{"formula": "Ba2MgBi2", "sg": "Cmc21", "xc": "r²SCAN+rVV10 and r²SCAN", "effective LO phonon energy ħω_LO [meV]": 16}
{"formula": "SrTa2O6", "sg": "C2/m", "xc": "r2SCAN", "effective LO phonon energy ħω_LO [meV]": 68}